Simulation summary

Within r²SCAN, tetragonal AgH2K in I-42d, no. 122 is found to have a distance to the next valence band of 0.48 eV.

Within r2SCAN+rVV10, Rb3Ce2PuS6 in C2/m is found to have a sizes of spin moments (with spin-orbit coupling, Ce) of 0.99 μB, a sizes of spin moments (with spin-orbit coupling, Pu) of 4.57 μB and a net spin moment (with spin-orbit coupling) of 6.84 μB per formula unit.

tetragonal AlMgPd2 in P4/mmm, no. 123 was studied in TM, where its density of states within about 0.4 eV of the Fermi level equals 0.371 states/eV per atom.

Within r²SCAN, β-Mn-type CMo3Re2 is found to have a plasma frequency of 2.10 eV, a rms Fermi velocity of 1.73 ×10⁵ m/s and a resistivity times mean free path of 21.0 ×10⁻¹⁶ Ω m².

Within r2SCAN+U+rVV10, monoclinic Cl5CuMnNa in C2/c, no. 15 is found to have a mean Bader charge (Na) of 0.89 e, a mean Bader charge (Cu) of 0.96 e, a mean Bader charge (Mn) of 1.45 e and a mean Bader charge (Cl) of -0.66 e.

Within r2SCAN+rVV10, monoclinic C14H12CuN4O4 in C2/c, no. 15 is found to have an electrons per atom (filled shells, N 2p) of 3.7, a band centre from the valence band top (filled shells, N 2p) of -5.88 eV, an electrons per atom (filled shells, H 1s) of 0.7 and a band centre from the valence band top (filled shells, H 1s) of -7.19 eV.

Within r²SCAN, orthorhombic ordered Sr0.5Ca0.5Ge2 in Immm, no. 71 is found to have a unscreened plasma energy of free electrons of 5.30 eV, a least unscreened plasma energy over polarisations of 3.67 eV, a lowest plasmon of 12.94 eV, a plasmonic quality −ε1/ε2 at 633 nm of 0.01, a sunlight absorbed by an opaque piece of 45 % and a daylight through a 10 nm film of 38 %.

Within r2SCAN+U+rVV10, monoclinic NH4VO(PO4)·H2O in P2_1, no. 4 is found to have a hole mass (along b) of 13 m_e.

monoclinic LaS6Sr2U in P2_1/c, no. 14 was studied in r2SCAN+rVV10, where its energy above hull equals 41 meV/atom, its cohesive energy equals 5.43 eV/atom, its density equals 4.60 g/cm³ and its formation energy with spin-orbit coupling equals -2.178 eV/atom.

In5Sn4Bi2 in C2/m was studied in r²SCAN, where its volume equals 28.4 Å³ per atom.

tetragonal Au5Ca2Ga3 in P-4m2, no. 115 was studied in r²SCAN, where its interband ε2 (3 eV) equals 9.1 and its interband ε2 (5 eV) equals 6.8.

Within r²SCAN, orthorhombic ordered Ba0.5Sr0.5Ag2 in Immm, no. 71 is found to have a states at the Fermi level per eV per atom of its element (Ba 5d) of 0.55, a states at the Fermi level per eV per atom of its element (Sr 4d) of 0.35 and a states at the Fermi level per eV per atom of its element (Ag 4d) of 0.022.

TiVS4 in C2/m was studied in r2SCAN+rVV10, where its interband ε2 (0.5 eV) equals 21, its interband ε2 (0.75 eV) equals 23, its interband ε2 (1 eV) equals 8.5, its interband ε2 (1.25 eV) equals 8.5, its interband ε2 (1.5 eV) equals 9.0 and its interband ε2 (2 eV) equals 16.

Within r2SCAN+U, monoclinic Cu2F9K3Ni in C2, no. 5 is found to have a quadrupole coupling size (Ni) of 1.76 MHz and a highest NQR line (Ni) of 0.906 MHz.

Within r²SCAN, ZnBeS2 in P-4m2 is found to have a magnetic moment of 0.00 μB per atom.

monoclinic C10F6N2Se in P2_1, no. 4 was studied in G₀W₀@r2SCAN, before the exciton, where its theoretical band gap by G0W0, before the exciton equals 3.83 eV.